[MS-PBEl] Mg-Pd compound Mg2Pd (I4/mcm), (101) slab, 4.2 Å thin film (remark: doubtful): density of states within about 0.2 eV of the Fermi level = 0.447 states/eV per atom
[DFT-HSE06] Mg3InV16O36 (magnesium indium vanadium oxide) (P1): theoretical band gap = 1.94 eV
[r2SCAN with spin–orbit coupling] Sb2Se3 (Fdd2) (remark: The undoped crystal's own electrons and holes change the coefficient by 10 μV/K or more up to 10¹⁸ per cm³ at 300 K, up to 10¹⁹ at 600 K and up to 10²⁰ at 900 K, and the second set's often at heavier doping and lower temperature too. Those values, of which some even have their sign reversed, hang on the gap, and on giving electrons and holes the same relaxation time. r2SCAN usually makes a gap too narrow. HSE06 gives these bands a gap of 0.39 eV): undoped conductivity over relaxation time (300 K) = 0.038 ×10¹⁸ per Ω m s, undoped conductivity over relaxation time (600 K) = 0.71 ×10¹⁸ per Ω m s, undoped conductivity over relaxation time (900 K) = 2.8 ×10¹⁸ per Ω m s
[r2SCAN+rVV10] AgCuIn2Te4 (silver copper indium telluride) (I-42m): vibrational free energy (50 K) = 19 meV/atom, vibrational free energy (100 K) = 11 meV/atom, vibrational free energy (200 K) = -19 meV/atom, vibrational free energy (298 K) = -60 meV/atom, vibrational free energy (600 K) = -232 meV/atom, vibrational free energy (1000 K) = -519 meV/atom
[DFT-r2SCAN] ordered Na0.5Li0.5O (P63/mmc): gap slope with pressure = 30.6 meV/GPa, theoretical gap slope with log volume = -2.11 eV, theoretical least direct gap slope with log volume = -2.11 eV, hydrostatic bulk modulus = 69.1 GPa
[r2SCAN+rVV10] NdTeCl (P4/nmm): distance to the next valence band = 0.00 eV
[r2SCAN+rVV10] InSbSe3 (Cmc21) (remark: elastically unstable): elastic constant (C11) = 96.1 GPa, elastic constant (C12) = 20.5 GPa, elastic constant (C13) = 34.4 GPa, elastic constant (C22) = 41.0 GPa, elastic constant (C23) = 8.0 GPa, elastic constant (C33) = 73.2 GPa
[HSE06+D3] C2N2S (Pbca): theoretical band gap = 5.45 eV
[r2SCAN shifted to the HSE06 gap] Na2PuAlH8 (sodium plutonium aluminum hydride) (P2/m): refractive index at long wavelengths = 2.34, electronic permittivity = 5.47, refractive index at 589 nm = 1.72, birefringence at long wavelengths = 0.641, birefringence at 589 nm = 1.354, onset of direct absorption at 1 per μm = 1.47 eV
[DFT-r2SCAN] Ni-Pt compound Ni3Pt (Pnma): states at Fermi level with spin-orbit coupling = 0.78 per eV per atom, cohesive energy with spin-orbit coupling = 4.77 eV/atom
[PET-OMat-S (machine-learned potential)] Hg4Mg3Se2Te5 (R3m): shear modulus (Hill average) = 12.60 GPa, Young's modulus (Hill average) = 33.83 GPa, elastic constant C11 = 58.04 GPa, elastic constant C12 = 26.88 GPa, elastic constant C13 = 23.01 GPa, elastic constant C33 = 59.32 GPa
[r2SCAN+SOC] A15 Ta3Sn, Ca_Sn defect, 1/8 substitution: substitution energy = 3.81 eV
[r2SCAN+rVV10] RbNdTe4 (rubidium neodymium telluride) (P4/nbm): vibrational free energy (50 K) = 15 meV/atom, vibrational free energy (100 K) = 7 meV/atom, vibrational free energy (200 K) = -26 meV/atom, vibrational free energy (298 K) = -70 meV/atom, vibrational free energy (600 K) = -250 meV/atom, vibrational free energy (1000 K) = -549 meV/atom
[r2SCAN+rVV10 with HSE06 band edges] LiMg2InSe4 (lithium magnesium indium selenide) (Pmn21), Sn_In defect: unpaired electrons (charge +1) = 0.00, unpaired electrons (charge 0) = 1, unpaired electrons (charge -1) = 0.00
[r2SCAN with HSE06 band edges] half-Heusler ScPdSb, Ge_Sb defect, defect formation energy minimized over growth conditions: formation energy with Fermi level in mid gap = -0.07 eV
[DFT-r2SCAN] Hf-Co-Ni-Cu compound HfCoNiCu (Pmmm): reflectance (450 nm) = 58 %, reflectance (550 nm) = 63 %, reflectance (633 nm) = 63 %, reflectance (650 nm) = 62 %